formula & symmetry & theory & g(E$_F$) [per eV per atom] \\
\hline
Zr$_3$Rh$_2$AuZn$_3$ & No. 189 & r2SCAN meta-GGA & 0.64 \\
Gd$_2$Mo$_2$C$_3$ & No. 12 & r2SCAN meta-GGA & 0.24 \\
Rb$_6$LuS$_4$ & No. 186 & r2SCAN+rVV10 & 0.11 \\
La4Pd3Sn & Pmm2 & r2SCAN meta-GGA & 0.67 \\
Cu$_2$ZrTe$_3$ & No. 11 & r2SCAN+rVV10 & 0.045 \\
Sc$_2$Ge & No. 129 & r2SCAN meta-GGA & 0.55 \\
Ta$_5$Mo$_4$Mn & No. 123 & r2SCAN meta-GGA & 0.52 \\
V$_{12}$FePt$_3$ & No. 47 & r2SCAN meta-GGA & 0.85 \\